KAcCl4 in Imma
functional: PBEsol
cell volume V (Z = 8): 1444 Å³

orthorhombic Sr2Cu3 in #63
functional: r²SCAN
cell volume V: 492.8 Å³
number of formula units Z: 4

tetragonal InAlP2 in #115
functional: r2SCANh
cell volume V: 91.32 Å³
number of formula units Z: 1
volume per atom: 22.83 Å³

orthorhombic HfW2RuO8 in #35
functional: PBEsol
cell volume V: 271.2 Å³
number of formula units Z: 2

orthorhombic In2SeS in #31
functional: PBE
cell volume V: 218.2 Å³
number of formula units Z: 2
volume per atom: 27.27 Å³

trigonal InAlN2 in #156
functional: PBEsol
cell volume V: 154.5 Å³
number of atoms in the cell: 12
volume per atom: 12.87 Å³

AgInSnSe4 in I-4
functional: HSE06+D3
cell volume V: 373.9 Å³
number of atoms in the cell: 14
volume per atom: 26.71 Å³

tetragonal HB2O2 in #122
functional: PBE
cell volume V (Z = 8): 1307 Å³

orthorhombic Sr2OI2 in #65
functional: r²SCAN
cell volume V (10 atoms): 311.1 Å³

CdSnO2 in P4mm
functional: r2SCAN+rVV10
cell volume V: 66.53 Å³
number of atoms in the cell: 4
volume per atom: 16.63 Å³

tetragonal CaRuFeGe2 in #119
functional: LDA
cell volume V: 163.9 Å³
number of atoms in the cell: 10

Sn in P63/mmc
functional: LDA
cell volume V (8 atoms): 263.4 Å³

cubic Hf2RuCu in #225
functional: optB88-vdW
cell volume V: 274.1 Å³
number of atoms in the cell: 16
volume per atom: 17.13 Å³

CuSc3N2S2 in P-4m2
functional: MACE-MPA-0 (machine-learned potential)
cell volume V: 135.3 Å³
number of atoms in the cell: 8
volume per atom: 16.91 Å³

orthorhombic In2TeS in #43
functional: PBE
cell volume V (64 atoms): 1993 Å³
volume per atom: 31.14 Å³

YOCl in R-3m
functional: r2SCAN+D4
cell volume V (hexagonal axes, Z = 6): 349.7 Å³

mullite-type Bi2Fe4O9
functional: r2SCAN+U
cell volume V (30 atoms): 410.4 Å³
volume per atom: 13.68 Å³

TiS3 in P21/m
functional: r²SCAN
cell volume V: 154.8 Å³
number of formula units Z: 2

bcc aluminum
functional: LDA
cell volume V: 32.31 Å³
number of atoms in the cell: 2

NaCl-type thorium mononitride
functional: HSE06+D3
cell volume V: 132.1 Å³
number of formula units Z: 4

hexagonal Zr3IrNi2Zn3 in #189
functional: MACE-MPA-0 (machine-learned potential)
cell volume V (9 atoms): 147.3 Å³

tetragonal MnBeZn2O4 in #121
functional: PBE0
cell volume V (16 atoms): 170.5 Å³

TaNbN2 in P4/mmm
functional: PET-OMAD-S (machine-learned potential)
cell volume V (4 atoms): 41.92 Å³

orthorhombic AcW4Mo2N9 in #38
functional: r²SCAN
cell volume V: 396.8 Å³
number of atoms in the cell: 32

orthorhombic CrOs3Al2 in #65
functional: LDA
remark: doubtful
cell volume V (Z = 2): 154.4 Å³

HfZr2TiSe8 in P-42m
functional: PBEsol
cell volume V: 271.3 Å³
number of formula units Z: 1

rhombohedral HfZr2GeO8 in #166
functional: MACE-MPA-0 (machine-learned potential)
cell volume V (hexagonal axes): 388.0 Å³
number of formula units Z: 3

cubic europium (Eu) in #229
functional: B3LYP
cell volume V: 100.3 Å³
number of atoms in the cell: 2
volume per atom: 50.16 Å³

monoclinic ScGa2Al3N6 in #12
functional: PBE
cell volume V: 226.1 Å³
number of formula units Z: 2

MgSm2Y in P4mm
functional: PBEsol
cell volume V: 122.7 Å³
number of formula units Z: 1

tetragonal SrGa4 in #139
functional: r2SCAN+rVV10
cell volume V (Z = 2): 206.3 Å³

trigonal PbVGe2 in #156
functional: PET-OMat-S (machine-learned potential)
cell volume V (Z = 3): 283.8 Å³